DFT results

At the r2SCAN level, ordered ZnGa0.5Al2.5 (Cmcm) shows a distance to the convex hull of 87 meV/atom, an atomisation energy per atom of 2.88 eV atom⁻¹, a density of states at the Fermi level of 0.33 per eV per atom, an unrenormalised electronic heat capacity coefficient of 3.08 mJ/(mol K²) and a volumetric mass density of 4.09 g/cc.

According to r2SCAN, Ag5Zn8 with Al substituted for 8 of the 16 Zn atoms (remark: it fails the test of stability) has an excess volume relative to the pure elements of 1.01 %, an energy of formation ΔEf of 0.0353 eV/atom and an energy above the convex hull of competing phases of 0.062 eV/atom.

At the r2SCAN level, Ca2SeS (R-3m) shows a heat capacity Cv at 50 K of 22.4 J/(mol K), a heat capacity Cv at 100 K of 60.4 J/(mol K), a heat capacity Cv at 200 K of 86.8 J/(mol K), a heat capacity Cv at 298 K of 93.6 J/(mol K), a heat capacity Cv at 600 K of 98.0 J/(mol K) and a heat capacity Cv at 1000 K of 99.2 J/(mol K).

At the r2SCAN level, Mg3PtAu2Ga3 intermetallic (P-62m) shows a distance to the convex hull of 0.0 meV/atom, an atomisation energy per atom of 3.48 eV atom⁻¹, a density of states at the Fermi level of 0.36 per eV per atom, an unrenormalised electronic heat capacity coefficient of 7.74 mJ/(mol K²), a volumetric mass density of 9.24 g/cc and a heat of formation with spin-orbit effects included of -0.581 eV atom⁻¹.